{"compound": "SnNb2S6", "space_group": "C2/m, No. 12", "method": "PBE+D3(BJ)", "volume of the unit cell (Z = 2) [Å³]": 352.5, "volume per atom [Å³]": 19.58}
{"compound": "Pb4P2S5Te2", "space_group": "R-3m, No. 166", "method": "r2SCAN+rVV10", "cell volume (hexagonal axes, 39 atoms) [Å³]": 980.7}
{"compound": "Mn2RhCoGe2", "space_group": "P-6m2, No. 187", "method": "PET-OMat-S (machine-learned potential)", "cell volume V [Å³]": 79.97, "number of formula units Z": 1, "volume per atom [Å³]": 13.33}
{"compound": "Cs2KPaSe4", "space_group": "P2/m, No. 10", "method": "r2SCAN+rVV10", "unit-cell volume [Å³]": 284.2, "number of atoms in the cell": 8}
{"compound": "beta-MnO2", "space_group": "P42/mnm", "method": "PBEsol", "unit cell volume [Å³]": 54.82, "number of formula units Z": 2}
{"compound": "A15 V3Ni", "method": "r2SCAN", "unit cell volume [Å³]": 99.60, "number of atoms in the cell": 8}
{"compound": "Sr3LaMgIn3", "space_group": "R3m, No. 160", "method": "PET-MAD-S 1.6 (machine-learned potential)", "unit cell volume (hexagonal axes) [Å³]": 790.0, "number of atoms in the cell": 24}
{"compound": "PbGe", "space_group": "F-43m", "method": "PBEsol", "unit cell volume (Z = 4) [Å³]": 251.1}
{"compound": "Sc6In5Sn", "space_group": "Immm, No. 71", "method": "r2SCAN", "unit cell volume [Å³]": 535.0, "number of formula units Z": 2, "volume per atom [Å³]": 22.29}
{"compound": "Ca3Ir", "space_group": "Pnma, No. 62", "method": "r2SCAN", "volume of the conventional unit cell [Å³]": 460.2, "number of formula units Z": 4, "volume per atom [Å³]": 28.76}
{"compound": "Fr2CuCl5", "space_group": "P4/mmm, No. 123", "method": "r2SCAN", "unit cell volume (8 atoms) [Å³]": 274.9}
{"compound": "alpha-CF4", "space_group": "C2/c", "method": "LDA", "cell volume V [Å³]": 195.4, "number of atoms in the cell": 20}
{"compound": "BaSr2NiO4", "space_group": "C2/c, No. 15", "method": "r2SCAN+rVV10", "cell volume V [Å³]": 519.1, "number of formula units Z": 4}
{"compound": "rock-salt ZrB", "space_group": "Fm-3m", "method": "r2SCAN", "unit-cell volume (Z = 4) [Å³]": 118.5}
{"compound": "Sc5CoAu4", "space_group": "P4/mmm", "method": "r2SCAN", "cell volume V [Å³]": 186.7, "number of formula units Z": 1}
{"compound": "CaCu3Co4O12", "space_group": "Im-3", "method": "r2SCAN", "volume of the unit cell (Z = 2) [Å³]": 352.0}
{"compound": "monoclinic InSe", "space_group": "C2/m, No. 12", "method": "r2SCAN+D3(BJ)", "cell volume (Z = 4) [Å³]": 214.9, "volume per atom [Å³]": 26.86}
{"compound": "inverse perovskite Sr3SnO", "method": "N12", "volume of the unit cell (5 atoms) [Å³]": 132.5}
{"compound": "CaLi2In", "space_group": "Fm-3m, No. 225", "method": "rSCAN", "unit cell volume [Å³]": 353.0, "number of formula units Z": 4}
{"compound": "Na2N2F", "space_group": "R-3m, No. 166", "method": "r2SCAN", "conventional cell volume (hexagonal axes, Z = 3) [Å³]": 190.5, "volume per atom [Å³]": 12.70}
{"compound": "hexagonal Na3Sb", "space_group": "P6_3/mmc, No. 194", "method": "PBEsol", "unit cell volume [Å³]": 229.8, "number of formula units Z": 2}
{"compound": "Au5Cu", "space_group": "P4/mmm, No. 123", "method": "r2SCAN+rVV10", "unit cell volume [Å³]": 97.52, "number of atoms in the cell": 6}
{"compound": "Cu2AlBS4", "space_group": "I-4, No. 82", "method": "r2SCAN", "conventional cell volume [Å³]": 258.1, "number of atoms in the cell": 16}
{"compound": "Ba2MnTeO6", "space_group": "Fm-3m, No. 225", "method": "vdW-DF2", "remark": "not the ground state", "unit cell volume (40 atoms) [Å³]": 598.6}
{"compound": "Zr3STe5", "space_group": "P3m1, No. 156", "method": "rVV10", "volume of the conventional unit cell [Å³]": 269.8, "number of atoms in the cell": 9}
{"compound": "Ge5SSe3Te", "space_group": "R3m, No. 160", "method": "PBEsol", "unit cell volume (hexagonal axes, 30 atoms) [Å³]": 665.3, "volume per atom [Å³]": 22.18}
{"compound": "B2 NiAl", "method": "r2SCAN", "unit cell volume (2 atoms) [Å³]": 23.44}
{"compound": "YInTe2", "space_group": "P3m1, No. 156", "method": "r2SCAN+rVV10", "unit cell volume (4 atoms) [Å³]": 148.9}
{"compound": "rock-salt LiI", "method": "SevenNet-0 (machine-learned potential)", "volume of the conventional unit cell [Å³]": 218.7, "number of atoms in the cell": 8}
{"compound": "GdCd4O(BO3)3", "space_group": "Cm, No. 8", "method": "HSEsol", "cell volume (36 atoms) [Å³]": 421.9}
{"compound": "Ga5Pu3O12", "space_group": "Ia-3d", "method": "r2SCAN", "unit cell volume [Å³]": 1963, "number of formula units Z": 8}
{"compound": "Mn4FeC2", "space_group": "C2, No. 5", "method": "r2SCAN", "unit cell volume (28 atoms) [Å³]": 285.6}